{"formula": "HfZr3O8", "sg": "#25", "case": "uniaxial [010] strain of -1.6%", "xc": "DFT-PBEsol", "remark": "doubtful", "harmonic mean of the directional hole effective masses [m_e]": 1.166}
{"formula": "LaYAl2O6", "sg": "#155", "xc": "DFT-PBEsol", "remark": "doubtful", "harmonic mean of the directional hole effective masses [m_e]": 0.984}